Simulation summary

Compound; Symmetry; Functional; Remark; Result
CuMgI₃; C222, No. 21; r2SCAN+rVV10; -; total magnetic moment 0.00 μB per formula unit
PbV₄Se₈; C2/m, No. 12; DFT-r2SCAN; -; total magnetic moment 6.00 μB/formula unit
LiCrP₂O₇; P2₁, No. 4; r2SCAN+U; -; magnetic moment per formula unit 3.00 μB
BaLa2ZnS5; I4/mcm; DFT-PBEsol; -; net moment 0.00 μB/formula unit
Ti3Ga; Pm-3n; DFT-r2SCAN; -; net magnetic moment 0.00 μB/formula unit
BaCaPtAs₂; C2/m, No. 12; DFT-r2SCAN; -; net magnetic moment 0.00 μB per formula unit
Hf₂Zr₂V₃Fe₃W₂; R3m, No. 160; DFT-r2SCAN; another spin order may be lower; M_tot 4.21 μB per formula unit
KCr3O8; C2/m; r2SCAN+U; -; magnetic moment 0.00 μB/formula unit
HfZr₃O; R3̄, No. 148; DFT-r2SCAN; -; magnetic moment per formula unit 0.00 μB
RbLi₂YF₆; P2₁/m, No. 11; DFT-r2SCAN; -; total spin moment 0.00 μB/formula unit
AcAlF₆; R3̄m, No. 166; r2SCAN+rVV10; -; total spin moment 0.00 μB/formula unit
PbUO₄; Pbcm, No. 57; DFT-r2SCAN; -; net moment per formula unit 0.00 μB
half-Heusler TiCoSb; F4̄3m, No. 216; PBE+D3; -; total magnetic moment 0.00 μB/formula unit
PbS; Pnma, No. 62; r2SCAN+rVV10; -; total magnetic moment 0.00 μB per formula unit
MoMnIrSi; F4̄3m, No. 216; r2SCAN+rVV10; doubtful; M_tot 2.06 μB per formula unit
TaAlCo6; P-6m2; DFT-PBEsol; another spin order may be lower; magnetic moment 5.27 μB/formula unit
LiY₂Mg₁₀Si; P4/nmm, No. 129; DFT-r2SCAN; the magnetic order is undecided; magnetic moment 0.55 μB/formula unit
Y2MnCoO6; P-6m2; optB86b-vdW; not the ground state; total spin moment per formula unit 5.56 μB
TmPd₂Si; Pnma, No. 62; DFT-r2SCAN; 4f moments left out; net magnetic moment 0.00 μB/formula unit
Ni2Fe3Sb(PO4)6; R3; r2SCAN+U; -; magnetic moment per formula unit 1.00 μB
Ba₂ZrRuO₆; P4/mmm, No. 123; DFT-PBE; "doubtful; another spin order may be lower"; total magnetic moment 2.12 μB per formula unit
Sb₄Te₂S; R3̄m, No. 166; rev-vdW-DF2; -; magnetic moment per formula unit 0.00 μB
TiClF; P63/mmc; DFT-PBEsol; another spin order may be lower; total magnetic moment 1.04 μB/formula unit
TiTaRuCo; Pmmm, No. 47; DFT-r2SCAN; another spin order may be lower; magnetic moment 1.71 μB/formula unit